Calculated properties

BiAuSnTe3 (P2_1/m) by r2SCAN+rVV10 -> electron mass (at 3° from the normal to the bc plane) 0.21 m_e, electron mass (along b) 0.23 m_e, electron mass (at 3° from c) 0.30 m_e
Au2AgGa (I4/mmm), in the Pt2AgGa lattice by DFT-HSE06 -> density of states within about 0.2 eV of the Fermi level 0.234 states/eV per atom
LaAuIn (P-62m) by DFT-r2SCAN -> highest phonon frequency 152 cm-1, mean phonon frequency 91 cm-1, Debye temperature of the mean phonon frequency 175 K, widest phonon gap 0 cm-1, zero point energy 17.0 meV/atom, isochoric specific heat at 298 K 0.163 J/(g K)
Cu3TaTe3S (R3m) by r2SCAN+rVV10 -> energy of formation -0.39 eV/atom
MgIrPdZn (Pmmm) by DFT-r2SCAN -> interband ε2 (0.5 eV) 14, interband ε2 (0.75 eV) 18, interband ε2 (1 eV) 18, interband ε2 (1.25 eV) 22, interband ε2 (1.5 eV) 28, interband ε2 (2 eV) 20
Ti5S2 (C2/c) by DFT-r2SCAN -> mean interband ε2 from 800 to 2500 nm 43
orthorhombic barium indium oxide by DFT-r2SCAN -> energy above hull 1 meV/atom, cohesive energy 4.88 eV/atom, density 6.33 g/cm³
double perovskite Ba2ScSbO6, (001) biaxial strain, ε = +2.25% by PET-OMAD-S (machine-learned potential) -> volume 14.2 Å³/atom
Ba2BN2F (Pnma), Ba vacancy, site 4c at 0.18 0.25 0.51, in the growth that favours it most by r2SCAN with HSE06 band edges -> formation energy with Fermi level in mid gap 3.02 eV
InSbSe3 (Cmc2_1), holes in the valence band by r2SCAN + spin-orbit coupling (remark: The undoped crystal's own electrons and holes change the coefficient by 10 μV/K or more up to 10¹⁸ per cm³ at 600 K and up to 10¹⁹ at 900 K, and the second set's often at heavier doping and lower temperature too. Those values, of which some even have their sign reversed, hang on the gap, and on giving electrons and holes the same relaxation time. r2SCAN usually makes a gap too narrow. HSE06 gives these bands a gap of 0.58 eV) -> highest power factor over relaxation time (300 K) 11 ×10¹⁰ W/(m K² s), highest power factor over relaxation time (600 K) 29 ×10¹⁰ W/(m K² s), highest power factor over relaxation time (900 K) 43 ×10¹⁰ W/(m K² s)
VCuAu (Ama2) by DFT-PBEsol -> density 12.38 g/cm³, mean distance to the nearest neighbour 2.632 Å, lattice constant a 4.425 Å, lattice constant b 4.702 Å, lattice constant c 8.034 Å, mean distance from Au to its 10 nearest neighbours 2.697 Å
monobromosilane (Cmc2_1) by HSE06+D3 -> volume 18.4 Å³/atom
ordered Cd0.5Zn0.5GeP2 (I-4), F_i by r2SCAN, against HSE06's band edges -> defect's donor level, below the conduction-band bottom 1.12 eV, defect's acceptor level, above the valence-band top 0.72 eV, defect's deepest level, from the nearer band edge 0.72 eV
BaCuMgSe3 (Cmcm) by DFT-r2SCAN -> states at the Fermi level per eV per atom of its element (Ba 5d) 0.13, states at the Fermi level per eV per atom of its element (Cu 3d) 1.01, states at the Fermi level per eV per atom of its element (Se 4p) 0.90
SrSc4Pd5 (P4/mmm) by DFT-r2SCAN -> wavelength (dip in reflectance) 390 nm, reflectance (dip in reflectance) 25 %
Li2Ru2Ge2B (I4/mmm) by r2SCAN, for its lowest face -> surface energy 0.32 J/m², work function 3.10 eV
HgTi2Br6 (C2/m) by r2SCAN+U+rVV10 shifted to the HSE06 gap -> calculated onset above band gap 0.30 eV, onset of direct absorption at 10 per μm 3.36 eV, direct absorption at 589 nm 0.30 per μm, efficiency of an ideal solar cell 0.5 μm thick by direct absorption 17.0 %
UVSe3 (Pnma), at 600 K by DFT-r2SCAN -> lattice thermal conductivity within one 100 nm grain (a) 0.97 W/(m K), lattice thermal conductivity within one 100 nm grain (b) 0.87 W/(m K), lattice thermal conductivity within one 100 nm grain (c) 0.63 W/(m K)
Mg2Cr3O8 (P-1) by r2SCAN+U -> mean Bader charge (Mg) 1.77 e, mean Bader charge (Cr) 2.06 e, mean Bader charge (O) -1.22 e
Cs2NpBr4F2 (C2/m) by r2SCAN+U -> energy above hull 30 meV/atom, density 4.68 g/cm³
Y5Zn2Se2 (Cmce) by DFT-r2SCAN -> plasma frequency 1.55 eV, rms Fermi velocity 1.82 ×10⁵ m/s, resistivity times mean free path 40.4 ×10⁻¹⁶ Ω m², lowest plasma frequency 1.51 eV, highest plasma frequency 1.58 eV, resistivity times mean free path along best axis 38.9 ×10⁻¹⁶ Ω m²
NZP-type SrZr4(PO4)6 by DFT-r2SCAN -> vibrational free energy (50 K) 90 meV/atom, vibrational free energy (100 K) 88 meV/atom, vibrational free energy (200 K) 79 meV/atom, vibrational free energy (298 K) 64 meV/atom, vibrational free energy (600 K) -14 meV/atom, vibrational free energy (1000 K) -169 meV/atom
NiAl2 (Pnnm), on the lattice of NiSi2 by MS-PBEl -> density of states within about 0.4 eV of the Fermi level 0.469 states/eV per atom
RbIF2 (R-3m) by DFT-HSE06 -> calculated band gap 3.49 eV
C34H20F4O2 (P-1) by DFT-HSE06 -> calculated least direct gap 1.58 eV, calculated band gap with spin-orbit coupling 1.58 eV
Y6As3TeS2 (C2/m) by DFT-r2SCAN -> band centre from the Fermi level (filled shells, Te 5s) -12.87 eV, electrons per atom (filled shells, Te 5p) 4.5, band centre from the Fermi level (filled shells, Te 5p) -4.45 eV, electrons per atom (filled shells, S 3p) 4.8, band centre from the Fermi level (filled shells, S 3p) -5.16 eV
CdAlRhS4 (P4_122) by r2SCAN + spin-orbit coupling -> valence spin splitting 8 meV, valence spin splitting coefficient α 0.11 eV Å, conduction spin splitting 9 meV
Pd2Au16In9 (I4mm), close dopant pair by SevenNet-0 (machine-learned potential) -> interaction energy of the pair (negative for attraction) 0.028 eV
LaHO2 (P2_1/m) by DFT-PBEsol -> bulk modulus 92 GPa
Sc4Mg3Rh (P4/mmm) by DFT-r2SCAN -> reflectance (450 nm) 47 %, reflectance (550 nm) 50 %, reflectance (633 nm) 53 %, reflectance (650 nm) 54 %
KMnThSe4 (P21/m) by r2SCAN+rVV10 -> sizes of spin moments (with spin-orbit coupling, Mn) 3.93 μB
amorphous SiTiON (30.8 at.% Si, 3 at.% Ti, 62.8 at.% O and 3.3 at.% N) by a learned potential -> density 2.297 g/cm³, number density 67.062 atoms/nm³, mean coordination of the cations 4.020